Simulation summary

La₇ErNb₂₄O₇₂ (space group #1) by r²SCAN → conventional cell volume (Z = 1) 1450 Å³, volume per atom 13.94 Å³
AgZnN (space group #216) by r2SCAN+rVV10 → conventional cell volume 158.8 Å³, number of formula units Z 4
Ti₅Ta₂Re₃Ni₂Cu₆ (space group #123) by r²SCAN → conventional cell volume 250.2 Å³, number of atoms in the cell 18
ordered Mo₀.₅W₀.₅Se₂ (space group #187) by LDA → conventional cell volume (6 atoms) 116.8 Å³, volume per atom 19.47 Å³
Mg3EuGe3 (space group Cmcm) by PBE+U → conventional cell volume (Z = 4) 649.3 Å³
Ba2Mg2Sb3 (space group C2/m) by GGA-PBEsol → conventional cell volume 931.6 Å³, number of atoms in the cell 28
LiEu4B3N6 (space group Im-3m) by r²SCAN → conventional cell volume 392.6 Å³, number of atoms in the cell 28
CuGa₂AlO₅ (space group #156) by rev-vdW-DF2 → conventional cell volume 96.45 Å³, number of atoms in the cell 9
zinc-blende mercury(II) telluride by r2SCAN+rVV10 → conventional cell volume (Z = 4) 278.3 Å³, volume per atom 34.79 Å³
ordered Cd₀.₅Hg₀.₅Te (space group #187) by LDA (remark: doubtful: it relaxed to a cell whose proportions differ from the given one's by over 8%) → conventional cell volume 130.2 Å³, number of atoms in the cell 4
HfZr₂S₆ (space group #148) by r2SCAN+D3(BJ) → conventional cell volume (hexagonal axes) 610.4 Å³, number of atoms in the cell 27, volume per atom 22.61 Å³
Pt₂GeSi (space group #31) by GGA-PBE → conventional cell volume 129.0 Å³, number of formula units Z 2
Hg(OH)F (space group P212121) by r2SCAN+rVV10 → conventional cell volume (Z = 4) 198.2 Å³, volume per atom 12.39 Å³
Li2BeSnTe4 (space group I-4) by MACE-MPA-0 (machine-learned potential) → conventional cell volume (Z = 2) 476.3 Å³
Na₃PtO₄ (space group #13) by r²SCAN → conventional cell volume 185.9 Å³, number of atoms in the cell 16
C40 moly disilicide by r2SCAN+rVV10 → conventional cell volume 119.2 Å³, number of formula units Z 3, volume per atom 13.24 Å³